## rock-salt scandium monosulphide [Fm3̄m], dilute Sn impurity
r²SCAN results
remark: it replaces S; with a chemical potential of -4.1 eV for the replaced atom
impurity solution energy relative to its pure element: -0.43 eV

## cubic In₂Sc₆O [Fm3̄m], dilute Nb impurity
r²SCAN results
remark: it replaces In; with a chemical potential of -1.53 eV for the replaced atom
impurity solution energy relative to its pure element: 0.47 eV

## ω-hafnium metal, dilute Sc impurity
r²SCAN results
remark: it replaces Hf
impurity solution energy relative to its pure element: 0.06 eV
volume change ΔV: 0.7 Å³ per solute atom

## rhombohedral Mo₆BaS₈ [R3̄], dilute Si impurity
r²SCAN results
remark: it replaces S; with a chemical potential of -1.56 eV for the replaced atom
impurity solution energy relative to its pure element: 1.17 eV